Computed values

PET-OMAD-S (machine-learned potential) gives W4AlC3 (P6_3/mmc) a unit cell volume of 189.9 Å³ and a number of formula units Z of 2.